1. Sc2UO5F2 [Cmmm, no. 65]: r2SCAN meta-GGA volume of the conventional unit cell 303.0 Å³, number of atoms in the cell 20
2. ScBiIn2O6 [P-6m2, no. 187]: SevenNet-l3i5 (machine-learned potential) volume of the conventional unit cell 289.8 Å³, number of formula units Z 2
3. Ni3PdPt4Bi8 [P-3m1, no. 164]: DFT (PBEsol) volume of the conventional unit cell (Z = 1) 338.9 Å³, volume per atom 21.18 Å³
4. IrCo2Al4 [R-3m]: PET-OMat-S (machine-learned potential) volume of the conventional unit cell (hexagonal axes) 287.8 Å³, number of formula units Z 3
5. Mn3Co3Ge2P [P-62m, no. 189]: r2SCAN meta-GGA volume of the conventional unit cell 111.1 Å³, number of formula units Z 1, volume per atom 12.35 Å³
6. Rh3AgGa2 [P2/m]: r2SCAN meta-GGA volume of the conventional unit cell (Z = 1) 85.08 Å³
7. Ba2La2O2S3 [C2/m, no. 12]: r2SCAN meta-GGA volume of the conventional unit cell 470.5 Å³, number of atoms in the cell 18
8. CaCd3O4 [Pm-3m]: DFT-LDA volume of the conventional unit cell 101.4 Å³, number of atoms in the cell 8
9. Ca3Ga2Sb4 [C2/c, no. 15]: DFT-LDA volume of the conventional unit cell (Z = 4) 1003 Å³
10. Ag4PtCu3 [C2/m, no. 12]: DFT (PBEsol) volume of the conventional unit cell 233.1 Å³, number of atoms in the cell 16
11. CsOs2O6 [Fd-3m, no. 227]: vdW-DF3-opt2 volume of the conventional unit cell (72 atoms) 1054 Å³, volume per atom 14.64 Å³
12. AlSe [R-3m]: r2SCAN+rVV10 volume of the conventional unit cell (hexagonal axes) 301.0 Å³, number of formula units Z 6
13. Pd3Au2Ga2 [C2/m]: r2SCAN meta-GGA volume of the conventional unit cell (Z = 2) 224.8 Å³
14. Hf2PtPb [P4/mmm, no. 123]: r2SCAN meta-GGA volume of the conventional unit cell 79.78 Å³, number of atoms in the cell 4, volume per atom 19.94 Å³
15. KPbNbTcO6 [P4mm]: r2SCAN+rVV10 volume of the conventional unit cell 126.3 Å³, number of formula units Z 1, volume per atom 12.63 Å³
16. AlGeSe [C2/m, no. 12]: rVV10 volume of the conventional unit cell (Z = 4) 303.0 Å³
17. TaNbN2 [Pmma, no. 51]: RPBE volume of the conventional unit cell 87.98 Å³, number of atoms in the cell 8, volume per atom 11.00 Å³
18. Ti3IrGa5 [P-62m, no. 189]: HSE06 hybrid DFT volume of the conventional unit cell 141.0 Å³, number of atoms in the cell 9
19. K3ScH4F2 [P-1, no. 2]: r2SCAN meta-GGA volume of the conventional unit cell 178.5 Å³, number of atoms in the cell 10
20. Pd3Au3Al2 [R-3m, no. 166]: DFT (PBE) volume of the conventional unit cell (hexagonal axes) 404.5 Å³, number of formula units Z 3
21. BeMoN2 [R3m, no. 160]: r2SCAN meta-GGA volume of the conventional unit cell (hexagonal axes, 12 atoms) 105.5 Å³, volume per atom 8.790 Å³
22. tetracobalt nitride [Pm-3m, no. 221]: PET-OMat-S (machine-learned potential) volume of the conventional unit cell (5 atoms) 51.43 Å³
23. In4ZrS8 [R3m]: r2SCAN+rVV10 volume of the conventional unit cell (hexagonal axes, 39 atoms) 911.4 Å³
24. CaIrP [P213]: r2SCAN meta-GGA volume of the conventional unit cell 236.4 Å³, number of formula units Z 4
25. Ti2CrMn2C2 [I4/mmm, no. 139]: DFT (PBEsol) volume of the conventional unit cell 150.4 Å³, number of atoms in the cell 14
26. LaAuGa [Imm2, no. 44]: r2SCAN meta-GGA volume of the conventional unit cell (Z = 4) 278.6 Å³
27. Cd3HgSe4 [R3m, no. 160]: PET-MAD-S 1.6 (machine-learned potential) volume of the conventional unit cell (hexagonal axes) 697.8 Å³, number of atoms in the cell 24
28. TiPt3SSe7 [Pm, no. 6]: PBE+D3(BJ) (remark: doubtful: it relaxed to a cell whose proportions differ from the given one's by over 8%) volume of the conventional unit cell (Z = 1) 240.6 Å³
29. VHf2SeS5 [Cm]: r2SCAN+rVV10 volume of the conventional unit cell (Z = 2) 386.6 Å³
30. chalcopyrite magnesium silicon arsenide: SevenNet-l3i5 (machine-learned potential) volume of the conventional unit cell (16 atoms) 385.6 Å³
31. Ni4In7Sn [P-43m, no. 215]: DFT (PBEsol) volume of the conventional unit cell (Z = 1) 230.9 Å³
32. V7Ga [I4/mmm, no. 139]: r2SCAN meta-GGA volume of the conventional unit cell 218.7 Å³, number of atoms in the cell 16, volume per atom 13.67 Å³